First-principles data

We ran r2SCAN+SOC on Hg2SnSiAs4 (I-4) (remark: The undoped crystal's own electrons and holes change the coefficient by 10 μV/K or more up to 10¹⁹ per cm³ at 300 K, up to 10²⁰ at 600 K and up to 10²⁰ at 900 K, and the second set's often at heavier doping and lower temperature too. Those values, of which some even have their sign reversed, hang on the gap, and on giving electrons and holes the same relaxation time. r2SCAN usually makes a gap too narrow) and found that its carrier concentration n = p in the undoped material at 300 K is 1.1e+18 cm⁻³, its carrier concentration n = p in the undoped material at 600 K is 3.9e+18 cm⁻³ and its carrier concentration n = p in the undoped material at 900 K is 9.1e+18 cm⁻³.